Computed values

## BiZr2F11 (Ibam)
r2SCAN results
density: 4.70 g/cm³
energy above competing phases: 14 meV/atom
cohesive energy: 5.26 eV/atom

## yellow thallium monoiodide
r2SCAN results
density: 6.84 g/cm³
energy above competing phases: -320 meV/atom
cohesive energy: 2.42 eV/atom
observed: density 7.1 g/cm³ (yellow rhombic), cohesive energy 2.2 eV per atom (heats of formation)

## orthorhombic OsB2 (Pmmn)
r2SCAN+rVV10 results
density: 12.88 g/cm³
energy above competing phases: -2 meV/atom
cohesive energy: 7.29 eV/atom
states at Fermi level: 0.18 per eV per atom
observed: density 12.83 g/cm³ (orthorhombic, theoretical density)

## NaTl2LuF6 (Fm-3m)
r2SCAN results
density: 7.16 g/cm³
energy above competing phases: 19 meV/atom
cohesive energy: 4.57 eV/atom